r2SCAN+SOC run on trigonal VSn2PtSe8 (vanadium tin platinum selenide) (P-3m1) (remark: another spin order may be lower) finished: magnetic moment per formula unit = 1.08 μB
DFT (LDA) run on cubic Ti-Co compound TiCo5 (F-43m) (remark: another spin order may be lower) finished: net magnetic moment = 5.75 μB per formula unit
DFT-r2SCAN run on scheelite-type HoO4V (remark: 4f moments left out) finished: total spin moment = 0.00 μB/formula unit
HSEsol run on ScZr2Pt2AgSn3 (Imm2) finished: net moment per formula unit = 0.00 μB